Simulation summary

When the O_{i} defect in FOY (space group Pnma) (in the growth that favours it most) is calculated with r2SCAN with HSE06 band edges, the formation energy with Fermi level in mid gap is -0.34 eV. We ran r2SCAN on the (100) surface plane of CaMgP (space group I4/mmm) (6.1 Å film) and found that its mean distance to the nearest neighbour is 2.813 Å, its distance between the film's outermost nuclei is 4.808 Å and its shortest distance between two atoms is 2.665 Å. When CdO3Se (space group Pnma) is calculated with r2SCAN, the formation energy is -1.12 eV per atom. In the lab, CdO3Se (amorphous) shows a formation enthalpy of -574.6 kJ/mol (298.15 K, reaction calorimetry). When half-Heusler RuTeZr is calculated with r2SCAN+rVV10, the formation energy is -0.83 eV per atom. When Nb2O6Sc (space group P21/c) is calculated with r2SCAN, the magnetisation is 0.10 T. We ran r2SCAN on MoCo2 (space group I41/amd) and found that its calculated band gap is 0.00 eV. We ran HSE06+D3 on Ag2GeSSe2 (space group Cmc21) and found that its calculated band gap is 1.18 eV. We ran r2SCAN on P2ScTi2Zr (space group I4mm) and found that its mean Bader charge (Sc) is 1.49 e, its mean Bader charge (Zr) is 1.25 e, its mean Bader charge (Ti) is 0.72 e and its mean Bader charge (P) is -2.09 e. We ran r2SCAN on BeCd3S4 (space group I-42m) and found that its distance to the next valence band is 0.00 eV. We ran r2SCAN on the (110) surface of Mn5Sn7 (space group I4mm) and found that its work function is 4.48 eV. We ran r2SCAN on Cu2Zn(SO3)2·2H2O (space group P21/c) and found that its hole mass (at 7° from a) is 7.2 m_e, its hole mass (along b) is 22 m_e and its hole mass (at 7° from the normal to the ab plane) is 47 m_e. We ran PBEsol on SiTaZr (space group I4/mmm) (+1.5% shear strain between [001] and [100]) and found that its calculated band gap is 0.00 eV. We ran r2SCAN on Li2PbS4Si (space group I-42m) and found that its volume is 20.4 Å³ per atom. We ran r2SCAN+U+rVV10 on FeI4Li (space group P-42c) and found that its mean spins with what they induce (Fe) is 5 μB. We ran r2SCAN on CuGa5Ir6 (space group Cmmm) and found that its mean Bader basin volume (Ir) is 17.7 Å³, its mean Bader basin volume (Cu) is 9.8 Å³ and its mean Bader basin volume (Ga) is 9.6 Å³. We ran PBEsol on MgSb2Si (space group Pna21) and found that its lowest optical phonon at the zone centre (negative if imaginary) is 35.49 cm⁻¹. When Ge2LaPt2 (space group P4/nmm) is calculated with r2SCAN, the electrons per atom (filled shells, Ge 4s) is 1.4, the band centre from the Fermi level (filled shells, Ge 4s) is -9.21 eV, the electrons per atom (filled shells, Ge 4p) is 2.8 and the band centre from the Fermi level (filled shells, Ge 4p) is -3.78 eV. We ran r2SCAN on ordered In0.8Ga0.2As0.8Sb0.2 (space group I-4m2) (+1.5% biaxial strain in the (001) plane) and found that its lowest optical phonon at the zone centre (negative if imaginary) is 38.47 cm⁻¹. When a-Hf25.7Sr11.5O62.8 is calculated with r2SCAN with HSE06's shift (remark: a learned potential made the glass), the calculated Tauc gap is 5.47 eV and the refractive index at 633 nm is 1.950. When electrons in the conduction band of H5Rb3Zn (space group I4/mcm) is calculated with r2SCAN + SOC, the Seebeck coefficient at 600 K (doping 1e+18 per cm³) is -652 μV/K, the Seebeck coefficient at 600 K (doping 1e+19 per cm³) is -454 μV/K, the Seebeck coefficient at 600 K (doping 1e+20 per cm³) is -260 μV/K and the Seebeck coefficient at 600 K (doping 1e+21 per cm³) is -96 μV/K. We ran r2SCAN+rVV10 on AgCuGeTe4Zn (space group I-4) (at 300 K) and found that its lattice thermal conductivity (a) is 3.5 W/(m K), its lattice thermal conductivity (b) is 3.5 W/(m K) and its lattice thermal conductivity (c) is 2.8 W/(m K). When Cs2PdS2 (space group Cmc21) (-3.6% biaxial strain in the (100) plane) is calculated with PBEsol (remark: doubtful: two programs disagree under PBEsol), the energy relative to the unstrained cell is 16.99 meV/atom. We ran r2SCAN on Ge2LaRu2 (space group I4/mmm) and found that its resistivity at 300 K (a) is 31 μΩ cm and its resistivity at 300 K (c) is 11 μΩ cm. We ran r2SCAN + SOC on alpha-Mg3Sb2 and found that its valence spin splitting is 0.00 meV, its valence spin splitting coefficient α is 0.00 eV Å, its conduction spin splitting is 0.00 meV and its conduction spin splitting coefficient α is 0.00 eV Å.